{"formula": "Ta3NbC4", "sg": "P2/c", "xc": "SevenNet-l3i5 (machine-learned potential)", "unit cell volume (16 atoms) [Å³]": 180.8, "volume per atom [Å³]": 11.30}
{"formula": "Co1 Ru5", "sg": "Pmmm, #47", "xc": "DFT (PBEsol)", "unit cell volume (6 atoms) [Å³]": 77.15}
{"formula": "Co9 Cu2 Pd1", "sg": "Immm, #71", "xc": "DFT (PBEsol)", "cell volume V [Å³]": 263.2, "number of atoms in the cell": 24}
{"formula": "Cr2 O8 Pb1 Tl2", "sg": "R3̄m, #166", "xc": "r²SCAN+rVV10", "unit cell volume (hexagonal axes, Z = 3) [Å³]": 603.7}
{"formula": "Au3 Rb1 Sn2", "sg": "P1̄, #2", "xc": "r2SCAN meta-GGA", "volume of the conventional unit cell [Å³]": 173.4, "number of formula units Z": 1}
{"formula": "C1 Co4 Fe2 Ga2", "sg": "I4/mmm, #139", "xc": "r2SCAN meta-GGA", "conventional cell volume (18 atoms) [Å³]": 198.0, "volume per atom [Å³]": 11.00}
{"formula": "ZnGaGeAs3", "sg": "C2221", "xc": "r²SCAN+rVV10", "cell volume [Å³]": 535.9, "number of atoms in the cell": 24}
{"formula": "Ga1 N4 Sc3", "sg": "R3̄m, #166", "xc": "DFT (PBE)", "cell volume (hexagonal axes) [Å³]": 266.2, "number of formula units Z": 3}
{"formula": "Mg2 N4 Si1 Sn1", "sg": "I4̄, #82", "xc": "PET-MAD-S 1.6 (machine-learned potential)", "cell volume (16 atoms) [Å³]": 195.4, "volume per atom [Å³]": 12.21}
{"formula": "Ge1 Sb1 Se4", "sg": "Cm, #8", "xc": "r²SCAN+rVV10", "cell volume (Z = 16) [Å³]": 2720}
{"formula": "S4 Sb6 Se2 Te3", "sg": "Cm, #8", "xc": "r²SCAN+D3(BJ)", "volume of the unit cell (30 atoms) [Å³]": 837.6}
{"formula": "Al1 Au3 Pd1", "sg": "C2/m, #12", "xc": "EAM (force field)", "cell volume V [Å³]": 330.7, "number of atoms in the cell": 20}
{"formula": "Ba7S3F8", "sg": "R-3m", "xc": "r²SCAN+rVV10", "volume of the unit cell (hexagonal axes, 54 atoms) [Å³]": 1285}
{"formula": "Bi8 O28 Ti5 Zr3", "sg": "P1, #1", "xc": "HSE06 hybrid DFT", "unit cell volume [Å³]": 605.4, "number of atoms in the cell": 44}
{"formula": "Al1 N4 Sc3", "sg": "C2/m, #12", "xc": "optB88-vdW", "conventional cell volume [Å³]": 171.7, "number of formula units Z": 2, "volume per atom [Å³]": 10.73}
{"formula": "In2 N3 Ti1", "sg": "Cmmm, #65", "xc": "HSE06 hybrid DFT", "unit cell volume [Å³]": 280.2, "number of atoms in the cell": 24}
{"formula": "Ag1 F4 Lu1", "sg": "I4/mcm, #140", "xc": "r2SCAN meta-GGA", "unit-cell volume [Å³]": 333.8, "number of atoms in the cell": 24}
{"formula": "TiO2-II", "sg": "Pbcn", "xc": "SevenNet-0 (machine-learned potential)", "unit cell volume (12 atoms) [Å³]": 126.0, "volume per atom [Å³]": 10.50}
{"formula": "K2LaPuS4", "sg": "P2/m", "xc": "r²SCAN+rVV10", "volume of the unit cell [Å³]": 222.1, "number of formula units Z": 1}
{"formula": "SnB2O3Br2", "sg": "P31m", "xc": "r²SCAN+rVV10", "unit cell volume [Å³]": 130.8, "number of atoms in the cell": 8}
{"formula": "F8 Ge1 Sn1 Sr2", "sg": "P4mm, #99", "xc": "r²SCAN+rVV10", "cell volume V [Å³]": 176.8, "number of atoms in the cell": 12}
{"formula": "zirconium tritelluride (ZrTe₃)", "sg": "P2₁/m, #11", "xc": "r²SCAN+rVV10", "cell volume V [Å³]": 237.3, "number of atoms in the cell": 8}
{"formula": "Gd4Al2O9", "sg": "P21/c", "xc": "r2SCAN meta-GGA", "cell volume (Z = 4) [Å³]": 848.4}
{"formula": "rock-salt CrN", "sg": "Fm-3m", "xc": "DFT (PBE)", "remark": "not the ground state; doubtful", "cell volume [Å³]": 71.83, "number of atoms in the cell": 8}